1. delafossite CuAlO2 in R-3m, temperature: 600, bands: hse06, doping: 21: Boltzmann transport at a constant relaxation time (r2SCAN's bands fitted to HSE06's, with spin-orbit coupling) Seebeck coefficient at 600 K and an electron concentration of 10²¹ cm⁻³ in the constant relaxation time approximation -110 uV/K, electron conductivity effective mass at n = 10²¹ cm⁻³ and 600 K 0.86 m0, Nv*K* at 600 K for an electron density of 10²¹ cm⁻³ 3.6, (S²σ)_max for electron doping (CRTA, τ = 10 fs, T = 600 K) 39.6 μW/(cm K²), maximum n-type power factor along the best axis at 600 K (τ = 10 fs) 40.3 μW/(cm K²), ratio of the maximum n-type power factor along the best axis to the worst-axis power factor at the same carrier concentration and 600 K 1.6